orthorhombic intermetallic La3CoZn2 (Pnma)
functional: DFT (r2SCAN)
net magnetic moment μ: 0.04 μB per atom

ilmenite-type MnGeO3 (R-3), -1% biaxial strain in the (0001) plane
functional: DFT (r2SCAN)
net magnetic moment μ: 0.00 μB per atom

hexagonal iron silicide (FeSi) (P63/mmc), starting prototype: wurtzite
functional: DFT (PBEsol)
net magnetic moment μ: 0.65 μB per atom
lab value: FeSi (phase not stated): saturation moment per atom = 0.1 μB (5 K, disordered alloy, per Fe atom, magnetisation measurements)

monoclinic V4Cr2C3S3 (C2/c)
functional: DFT (r2SCAN)
net magnetic moment μ: 0.00 μB per atom

tetragonal Dy2O2Te (I4/mmm)
functional: hybrid DFT (HSE06)
remark: 4f moments left out
net magnetic moment μ: 0.00 μB per atom

CuIr2O6 (P321)
functional: DFT (r2SCAN)
net magnetic moment μ: 0.26 μB per atom

monoclinic intermetallic Cs3RbPb2Sn2 (C2)
functional: r2SCAN+rVV10
net magnetic moment μ: 0.00 μB per atom

orthorhombic AgNiFeSnO5 (Cmc21)
functional: r2SCAN+U
net magnetic moment μ: 0.00 μB per atom

CoNb3Se8 (Pmm2)
functional: r2SCAN+rVV10
net magnetic moment μ: 0.15 μB per atom

monoclinic copper nickel oxide (CuNi4O5) (C2/m)
functional: r2SCAN+U
net magnetic moment μ: 0.00 μB per atom

orthorhombic intermetallic Ti2NiCu (Pmm2)
functional: DFT (r2SCAN)
net magnetic moment μ: 0.00 μB per atom

trigonal SnSiF (P-3)
functional: r2SCAN+rVV10
net magnetic moment μ: 0.00 μB per atom

tetragonal cobalt copper arsenide (CoCuAs) (P4/nmm)
functional: hybrid DFT (HSE06)
net magnetic moment μ: 0.53 μB per atom

CaMg2NiSe4 (Fmmm)
functional: DFT (PBEsol)
remark: doubtful: it relaxed to a cell whose proportions differ from the given one's by over 8%
net magnetic moment μ: 0.00 μB per atom

orthorhombic intermetallic MnFe3Co2Ni2 (Amm2), at 15 GPa
functional: optPBE-vdW
net magnetic moment μ: 1.03 μB per atom

trigonal GeN (P3m1)
functional: DFT (r2SCAN)
net magnetic moment μ: 0.00 μB per atom